Crystal; Symmetry; System; Method; Result
Pt5Pu; P6/mmm; -; r²SCAN; "plasma energy ħω_p 4.44 eV; root-mean-square Fermi velocity 4.14 ×10⁵ m/s; min. plasma freq. 3.56 eV; maximum plasma frequency 5.82 eV"
Np3HgTl2O12; C2/m; -; r²SCAN; "mean Tl Bader volume 35.1 Å3; mean Hg Bader volume 20.1 Å3; mean Np Bader volume 13.6 Å3; mean O Bader volume 15.8 Å3"
ZnCa3ON2; P4/mmm; -; HSE06 + spin-orbit coupling; thermopower of the undoped material at 900 K assuming DOS-proportional scattering 155 μV/K
WPt2Co; Cmcm; at 6 GPa; EAM (force field); volume 14.2 Å^3/atom